Simulation summary

Compound & Space group & Theory & Result \\
\hline
Y₃Co₂Pd & P4/mmm & HISS & cell volume V 126.5 Å³; number of formula units Z 1 \\
PbCo(SO₄)₂ & C2/m & r2SCAN+U & cell volume V 318.7 Å³; number of formula units Z 2 \\
LaGaOSe₂ & Pca2₁ & r2SCAN+rVV10 & cell volume V 432.6 Å³; number of formula units Z 4 \\
AgV₂O₅ & P2₁/c & r2SCAN+U & cell volume V 395.8 Å³; number of atoms in the cell 32; volume per atom 12.37 Å³ \\
Ru2Ir & P-6m2 & HISS & cell volume V (6 atoms) 79.61 Å³ \\
TiRhAl₂ & P4/mmm & PET-OMAD-S (machine-learned potential) & cell volume V 58.21 Å³; number of formula units Z 1 \\
In₄GaBi & P4/mmm & r2SCAN meta-GGA & cell volume V (6 atoms) 157.0 Å³ \\
Zr₄Pt₇Ge₆ & Im3̄m & r2SCAN meta-GGA & cell volume V 575.1 Å³; number of formula units Z 2 \\